DFT results

* tungsten dinitride (P-6m2): PBEsol lowest q = 0 optical phonon frequency ν<sub>opt</sub> (minus sign if imaginary) 563.1 1/cm, average ε<sub>∞</sub> 13.65, n<sub>∞</sub> (orientational average) 3.695
* krypton (P6<sub>3</sub>/mmc), +2% uniaxial deformation along [1-100], cell otherwise fixed: rVV10 lowest q = 0 optical phonon frequency ν<sub>opt</sub> (minus sign if imaginary) 29.86 1/cm
* magnesium germanium nitride (P6<sub>3</sub>/mmc): r2SCAN lowest q = 0 optical phonon frequency ν<sub>opt</sub> (minus sign if imaginary) -78.74 1/cm
* ZnCuAuPt (Pmmm): PBEsol lowest q = 0 optical phonon frequency ν<sub>opt</sub> (minus sign if imaginary) 93.45 1/cm, electron-phonon coupling strength λ 0.147, conduction-electron mean free path at room temperature 31.46 nm